K2MnS2 in Ibam was studied in r2SCAN+rVV10, where its unit-cell volume (Z = 4) equals 522.2 Å³ and its volume per atom equals 26.11 Å³. Mn₂Pd₃Ni in C2/m was studied in PBEsol, where its cell volume (12 atoms) equals 163.4 Å³. Within r2SCAN, Sc₄Si₂N in I4/mmm is found to have a cell volume V (Z = 2) of 253.9 Å³. SrPbTa₂O₇ in C2 was studied in HSE06, where its volume of the conventional unit cell equals 397.3 Å³ and its number of formula units Z equals 2. Within PBE, Cu₂NiSn in Cmcm is found to have a unit cell volume of 223.8 Å³, a number of atoms in the cell of 16 and a volume per atom of 13.99 Å³. Within r2SCAN, AgMgAuGeTe₄ in I4̄ is found to have a unit cell volume (16 atoms) of 505.9 Å³. Within PBEsol, Ba3Au4In2 in C2/m is found to have a cell volume V (Z = 2) of 507.6 Å³. Within optPBE-vdW, NO₂ in P1̄ is found to have a volume of the unit cell of 80.08 Å³ and a number of atoms in the cell of 6. Within MACE-MPA-0 (machine-learned potential), Ca₃Sc₂O₆ in I4/mmm is found to have a unit cell volume (22 atoms) of 311.3 Å³. MnPtO4 in Pnc2 was studied in r2SCAN+U, where its unit cell volume equals 119.2 Å³ and its number of atoms in the cell equals 12. Within r2SCAN, CuNi₃O₄ in I4/mmm is found to have a cell volume V (Z = 2) of 145.4 Å³. V3Ta2TiC6 in P4mm was studied in HSE06, where its unit cell volume (12 atoms) equals 117.7 Å³. BeSiAsP in Cc was studied in HSE06, where its conventional cell volume (Z = 4) equals 282.7 Å³. Ta₂TiIr in Fm3̄m was studied in HSE12s, where its volume of the unit cell (16 atoms) equals 256.6 Å³ and its volume per atom equals 16.04 Å³. BaCrTe2 in Cmcm was studied in r2SCAN+rVV10, where its unit cell volume (Z = 4) equals 550.9 Å³ and its volume per atom equals 34.43 Å³. Within HSE06, SnGe₃STe₃ in Pm is found to have a unit-cell volume (8 atoms) of 222.2 Å³. La₇BiO₁₂ in R3̄ was studied in r2SCAN+rVV10, where its volume of the unit cell (hexagonal axes, 60 atoms) equals 1087 Å³. CsThIr₄Ge₄ in P4/nmm was studied in PBEsol, where its unit cell volume (20 atoms) equals 422.2 Å³. ScPt₉Sn₂ in P4/mmm was studied in r2SCAN, where its volume of the unit cell equals 193.3 Å³ and its number of atoms in the cell equals 12. Cs₂NiTe₂ in C2/m was studied in PBEsol, where its volume of the conventional unit cell (Z = 2) equals 354.4 Å³. Within r2SCAN+rVV10, Cs4K3NaBr8 in R-3m is found to have a cell volume V (hexagonal axes, 48 atoms) of 1885 Å³. Within r2SCAN, LiMgHgBi in F4̄3m is found to have a volume of the conventional unit cell of 365.9 Å³ and a number of atoms in the cell of 16. Within PET-OMAD-S (machine-learned potential), rock-salt InSe in Fm-3m is found to have a unit cell volume (Z = 4) of 196.1 Å³. Within PBE+D3, BiSbSeTe₂ in Cm is found to have a unit-cell volume (Z = 4) of 646.9 Å³.